First-principles data

According to r²SCAN, Ga4Cu4Hf3 [Immm] has a unscreened plasma energy of free electrons of 3.54 eV, a least unscreened plasma energy over polarisations of 3.21 eV, a lowest plasmon of 15.60 eV, a sunlight absorbed by an opaque piece of 45 %, a daylight through a 10 nm film of 25 % and a width of hyperbolic range of 0.00 eV.
According to LDA, Sc2MgO [R-3m] has a density of states within about 0.2 eV of the Fermi level of 0.571 states/eV per atom and a mean Fermi velocity of 2.551 10⁵ m/s.
According to r²SCAN, CaRh2PdGa4 [R-3m] has an interband ε2 (3 eV) of 8.2 and an interband ε2 (5 eV) of 5.6.
At the HSE06 level, NiRb2Br5 [I4mm] shows a computed least direct gap of 0.76 eV.
At the r²SCAN level, MnNi15Ge4 [P4/mmm] shows a volume of 11 Å³/atom.
At the r²SCAN+rVV10 level, Sn2Se2S [Immm] shows a states at the Fermi level of 0.34 per eV per atom.
At the r²SCAN level, HoFe2Ge2 [I4/mmm] shows a states at the Fermi level of 0.31 per eV per atom.
According to r²SCAN+rVV10, AlGaMgTe4 [I-4] (at 600 K) has a lattice thermal conductivity (a) of 1.8 W/(m K), a lattice thermal conductivity (b) of 1.8 W/(m K) and a lattice thermal conductivity (c) of 2.5 W/(m K).
According to r²SCAN, CuGeON [Pmc21] has a mean phonon frequency (Cu) of 169 cm-1, a mean phonon frequency (Ge) of 287 cm-1, a mean phonon frequency (O) of 470 cm-1 and a mean phonon frequency (N) of 636 cm-1.
At the r²SCAN+rVV10 level, Co(C2H8N2)(C2O4) [P-1] shows an elastic constant (C44) of 11.2 GPa, an elastic constant (C55) of 41.2 GPa, an elastic constant (C66) of 16.1 GPa, an elastic constant (C14) of -10.0 GPa, an elastic constant (C15) of 9.2 GPa and an elastic constant (C16) of -7.9 GPa.
According to r²SCAN+rVV10, RuTl2Cl4F2 [C2/m] has a distance to the next valence band of its spin of 0.47 eV.
According to r²SCAN, Rh7Cr3(1 0 0) [C2/m] (13.2 Å film) (remark: not the ground state; doubtful: it includes the strain energy of another functional's geometry) has a surface energy of 2.2 J/m2.
At the RPA@r²SCAN level, InPS2Se2 [P1] (remark: doubtful: it includes the strain energy of another functional's geometry) shows an energy of formation of -0.4 eV/atom.
At the PET-OMat-S (machine-learned potential) level, Cd2GeSiN4 [I-42m] shows a shear modulus (Hill average) of 74.00 GPa, a Young's modulus (Hill average) of 191.2 GPa, an elastic constant C11 of 201.4 GPa, an elastic constant C12 of 131.3 GPa, an elastic constant C13 of 112.7 GPa and an elastic constant C33 of 270.2 GPa.
According to r²SCAN+rVV10 shifted to the HSE06 gap, C7H3NO4Pb [P21/c] has a refractive index at 589 nm (along b) of 1.81, a refractive index at 589 nm (at 34° from a) of 1.93 and a refractive index at 589 nm (at 34° from c) of 1.99.
According to r²SCAN+U+rVV10, MoAg2TlCl6 [R-3] has an electrons per atom (filled shells, Tl 6s) of 2.0, a band centre from the valence band top (filled shells, Tl 6s) of -3.64 eV, an electrons per atom (filled shells, Tl 6p) of 0.7, an electrons per atom (filled shells, Ag 4d) of 9.9, a band centre from the valence band top (filled shells, Ag 4d) of -1.70 eV and an electrons per atom (filled shells, Mo 4d) of 4.5.
At the r²SCAN+rVV10 level, the neutral Vac_{Mg} defect in ZnMgSe2 [P-4m2] (Mg-rich) shows a defect formation energy of 5.3 eV.
At the r²SCAN level, BaTaO3 [Pm-3m] shows a wavelength (dip in reflectance) of 440 nm and a reflectance (dip in reflectance) of 1 %.
According to r²SCAN+rVV10, C3H6AuIN2S [P21/c] has a hole mass (at 4° from a) of 0.28 m_e, a hole mass (along b) of 2.0 m_e and a hole mass (at 4° from the normal to the ab plane) of 8.3 m_e.
At the r²SCAN level, SnCuPd4 [C2/m] shows a field gradient Vzz (Cu) of 3.00 ×10²¹ V/m², a field gradient's asymmetry (Cu) of 0.86, a quadrupole coupling size (Cu) of 16.0 MHz, a highest NQR line (Cu) of 8.90 MHz, a field gradient Vzz (Sn) of 4.18 ×10²¹ V/m² and a field gradient's asymmetry (Sn) of 0.33.
According to r²SCAN, Ir8LaCa3 [P3m1] has a states at Fermi level with spin-orbit coupling of 0.73 per eV per atom and a cohesive energy with spin-orbit coupling of 5.70 eV/atom.
At the r²SCAN level, Ga2AsSb(001) contacted by Pd2Ge shows an interface energy of 0.40 J/m².
At the r²SCAN level, YSc4In15 [P4/mmm] shows a states at the Fermi level per eV per atom of its element (Y 4d) of 0.51, a states at the Fermi level per eV per atom of its element (Sc 3d) of 0.70, a states at the Fermi level per eV per atom of its element (In 5s) of 0.12 and a states at the Fermi level per eV per atom of its element (In 5p) of 0.24.
According to HSE06, SnHgSTe [I-4m2] has a computed band gap of 0.0 eV.